First-principles data

Calculations on Pu2LaTl3S6 [C2/m] with r2SCAN+rVV10 shifted to the HSE06 gap yield a refractive index at 589 nm normal to the ab plane of 2.52, a refractive index along the a axis at 589 nm of 2.60 and a n_b(589 nm) of 2.63.

Calculations on Rb2Si4O9 [P6_3/m] with r2SCAN shifted to the HSE06 gap yield a n(E ⊥ c) at 589 nm of 1.63 and a refractive index n in the crystallographic c direction at λ = 589 nm of 1.65.